Simulation summary

crystal & system & functional & remark & result \\
\hline
Mg_Ga at the Pt(110)/β-Ga$_2$O$_3$(100) interface & 1.89·10¹⁴ at./cm² & r2SCAN & a lone dopant may differ; an idealized interface; this method failed its lab check on Si and Ge & energy relative to the main interface site (in place of Ga, in the interior of β-Ga2O3) 1.41 eV; energy relative to the main interface site (in place of Ga, in the sixth atomic layer of β-Ga2O3) 0.89 eV; energy relative to the main interface site (in place of Ga, in the fourth atomic layer of β-Ga2O3) 0.92 eV; energy relative to the main interface site (in place of Ga, in the second atomic layer of β-Ga2O3) 0.44 eV; energy relative to the main interface site (in place of Ga, in the first atomic layer of β-Ga2O3) 0.00 eV \\
Zn in place of Al or Ga at the interface of Al0.5Ga0.5As on GaAs(001) & 1.56×10¹⁴ per cm² & HSE06 & - & energy relative to the main interface site (in place of Ga, in the interior of GaAs) -0.03 eV; energy relative to the main interface site (in place of Ga, in the fourth atomic layer of GaAs) 0.00 eV; energy relative to the main interface site (in place of Ga, in the second atomic layer of GaAs) 0.03 eV; energy relative to the main interface site (in place of Ga, in the interior of Al0.5Ga0.5As) 0.12 eV \\
interstitial oxygen at the interface of germanium grown on (111)-oriented silicon & 1.95·10¹⁴ at./cm² & HSE06 & - & energy relative to the main interface site (as an interstitial, in the interior of Si) 0.01 eV; energy relative to the main interface site (as an interstitial, in the interface) 0.00 eV; energy relative to the main interface site (as an interstitial, in the interior of Ge) 1.38 eV \\